Simulation summary

compound  symmetry  system  functional  remark  result
Ir2Ge3  R-3c, rhombohedral  -  r²SCAN  -  interband ε2 (3 eV) 15; interband ε2 (5 eV) 13
Sc2ZrSe4  C2/m, monoclinic  -  r²SCAN  -  mean Bader charge (Sc) 1.69 e; mean Bader charge (Zr) 1.67 e; mean Bader charge (Se) -1.26 e
melt-quenched amorphous Si23B9.6Al2.8O64.6  -  -  r2SCAN+rVV10  a learned potential made the glass; the cells have voids  harmonic heat capacity (500 K) 1.02 J/(g K); harmonic heat capacity (600 K) 1.10 J/(g K)
RhSnTe  P21/c  -  r²SCAN  -  rms displacement at 298 K (Te, a) 0.072 Å; rms displacement at 298 K (Te, b) 0.069 Å; rms displacement at 298 K (Te, c) 0.073 Å
Cu2HgIn2S5  Cm  Sn on In's site, site 2a at 0.59 0 0.61, in the growth that favours it most  r2SCAN with HSE06 band edges  -  formation energy with Fermi level in mid gap 0.21 eV
strontium(001)/niobium carbide (110) (rock salt type) stack  -  -  r2SCAN+rVV10  -  work of separation 2.38 J/m²; work of adhesion (at most twice the metal's surface energy) 0.837 J/m²; contact angle 0 degrees; spacing 2.01 Å
Y2MgS4  Pnma, orthorhombic  -  r²SCAN  -  bulk over shear modulus 2.37; longitudinal sound speed 5.72 km/s; transverse sound speed 2.97 km/s; mean sound speed 3.33 km/s; Debye temperature 340 K; minimum lattice thermal conductivity 0.77 W/(m K)
Zn2BeO3  Imm2  -  r²SCAN  signs depend on the cell's orientation  electrons' part of the Pockels coefficient (r51) -1.48 pm/V; electrons' part of the Pockels coefficient (r13) -1.51 pm/V; electrons' part of the Pockels coefficient (r23) 0.54 pm/V; electrons' part of the Pockels coefficient (r42) 0.54 pm/V; electrons' part of the Pockels coefficient (r33) -0.81 pm/V
copper(III) fluoride (CuF3)  P6_322, hexagonal  calculated at 300 K  r²SCAN  -  lattice thermal conductivity within one 100 nm grain (a) 7.8 W/(m K); lattice thermal conductivity within one 100 nm grain (b) 7.8 W/(m K); lattice thermal conductivity within one 100 nm grain (c) 15 W/(m K)
K2InPuCl8  P2/m, monoclinic  -  r2SCAN+rVV10  -  nearest neighbours (In–Cl) 2.42 Å; nearest neighbours (Pu–Cl) 2.65 Å; nearest neighbours (K–Cl) 2.99 Å
Hf2SnS3Se3  P3m1, trigonal  -  HSE06  -  calculated band gap 0.9 eV
Lu2CuFeO5  P-6m2, hexagonal  -  r2SCAN+U  -  density 7.66 g/cm³; energy above competing phases 23 meV/atom
Rb3FeS3  Cmce  -  r²SCAN  -  shear modulus 8 GPa; Young's modulus 21 GPa
ZnAlAsS  Pmn21  -  r2SCANh  -  electronic permittivity 6.51; lowest optical vibration at Γ 81 cm⁻¹; highest vibration at Γ, with the longitudinal shift 430 cm⁻¹
strontium thioaluminate (SrAl2S4)  Fddd, orthorhombic  electrons  r2SCAN + spin-orbit coupling  -  Seebeck coefficient at 600 K (doping 1e+18 per cm³) -594 μV/K; Seebeck coefficient at 600 K (doping 1e+19 per cm³) -398 μV/K; Seebeck coefficient at 600 K (doping 1e+20 per cm³) -214 μV/K; Seebeck coefficient at 600 K (doping 1e+21 per cm³) -60 μV/K
Ta2V4C3P3  C2/c, monoclinic  -  r²SCAN  -  plasma frequency 3.29 eV; rms Fermi velocity 3.43 ×10⁵ m/s; resistivity times mean free path 16.3 ×10⁻¹⁶ Ω m²; lowest plasma frequency 3.21 eV; highest plasma frequency 3.42 eV; resistivity times mean free path along best axis 15.3 ×10⁻¹⁶ Ω m²
Ti5Ni7  P-3m1, trigonal  -  r²SCAN  -  electrons per atom (filled shells, Ti 3d) 2.9; band centre from the Fermi level (filled shells, Ti 3d) -1.96 eV; electrons per atom (filled shells, Ni 3d) 8.8; band centre from the Fermi level (filled shells, Ni 3d) -2.46 eV
CaMg2Ti2O7  Cmc21  -  r²SCAN  -  rms displacement at 298 K (Ca, a) 0.073 Å; rms displacement at 298 K (Ca, b) 0.082 Å; rms displacement at 298 K (Ca, c) 0.078 Å; rms displacement at 298 K (Mg, a) 0.073 Å; rms displacement at 298 K (Mg, b) 0.083 Å; rms displacement at 298 K (Mg, c) 0.083 Å
langasite-type BNGS  -  -  r²SCAN  -  elastic constant (C11) 150 GPa; elastic constant (C12) 64.3 GPa; elastic constant (C13) 74.3 GPa; elastic constant (C33) 170 GPa; elastic constant (C44) 57.2 GPa; elastic constant (C14) -4.5 GPa
Nb4W3Rh  Pmmm, orthorhombic  -  r²SCAN  -  states at the Fermi level per eV per atom of its element (Nb 4d) 0.47; states at the Fermi level per eV per atom of its element (W 5d) 0.61; states at the Fermi level per eV per atom of its element (Rh 4d) 0.65
CuGeAsTe  Pca2_1, orthorhombic  -  HSE06  -  calculated least direct gap 0.37 eV; calculated band gap with spin-orbit coupling 0.25 eV
HfPt3S8  P-3m1, trigonal  under biaxial strain of +1.5% in the (0001) plane  rVV10  -  lowest optical phonon at the zone centre (negative if imaginary) 22.47 cm⁻¹
Sr2Ni2Si  R-3m, rhombohedral  -  r2SCAN+rVV10  -  energy of formation -0.4 eV per atom
K3As2Br9  P6_3/m, hexagonal  -  r2SCAN+rVV10  -  nearest neighbours (As–Br) 2.49 Å; nearest neighbours (K–Br) 3.29 Å